Computed values

With HSE06, we obtain for H_i in CdTe in P6_422 a transition level above valence band (+1/0) of 0.92 eV and a transition level below conduction band (+1/0) of 0.00 eV.
With DD-RSH-CAM, we obtain for Mg on Ga's site in GaAlN2 in P3m1 (remark: further charges may be stable) a transition level above valence band (0/-1) of 0.98 eV and a transition level below conduction band (0/-1) of 3.89 eV.
With r²SCAN, we obtain for the V_O-N_O complex in hexagonal GeO2 (remark: N_O–v_O(0) has rearranged away from the named sites; N_O–v_O(-1) has rearranged away from the named sites) a transition level above valence band (0/-1) of 3.17 eV.
Calculations on Si_As in Sr3As4 in Fdd2 (Wyckoff site 16b, x = 0.09, y = 0.5, z = 0.0) with r2SCAN+rVV10 with HSE06 band edges yield a transition level above valence band (+1/0) of 0.21 eV, a transition level below conduction band (+1/0) of 0.93 eV, a transition level above valence band (0/-1) of 0.62 eV and a transition level below conduction band (0/-1) of 0.52 eV.
With r2SCAN+rVV10 with HSE06 band edges, we obtain for H_i in AlPS4 in P-42c (remark: further charges may be stable) a transition level above valence band (+1/-1) of 1.91 eV and a transition level below conduction band (+1/-1) of 1.81 eV.
With HSE06, we obtain for Si_B in CsTaB2O6 in Pmn2_1 a transition level above valence band (+1/0) of 3.26 eV, a transition level below conduction band (+1/0) of 1.67 eV, a transition level above valence band (0/-1) of 3.39 eV and a transition level below conduction band (0/-1) of 1.55 eV.
With r2SCAN+rVV10 with HSE06 band edges, we obtain for V_Mg in ordered Mg0.25Cd0.75Te in I-42m (remark: further charges may be stable) a transition level above valence band (+2/0) of 0.18 eV, a transition level below conduction band (+2/0) of 1.83 eV, a transition level above valence band (-1/-2) of 0.89 eV and a transition level below conduction band (-1/-2) of 1.12 eV.
Calculations on Ti_i in ZrO2 in Pca2_1 with r2SCAN with HSE06 band edges (remark: further charges may be stable) yield a transition level above valence band (+1/0) of 4.12 eV and a transition level below conduction band (+1/0) of 1.37 eV.